Mo₂LiO₄ (P1̄) by r2SCAN+rVV10 => volume 10.6 Å³/atom
V₂La₂C₃ (C2/m) by r²SCAN => volume 16.0 Å³/atom
Ti₂PbCaO₆ (Pmm2) by MACE-MPA-0 (machine-learned potential) (remark: doubtful: it relaxed to a cell whose proportions differ from the given one's by over 8%) => volume 13.8 Å³/atom
Sc₃Li₂NaF₁₂ (P3) by r²SCAN => volume 9.9 Å³/atom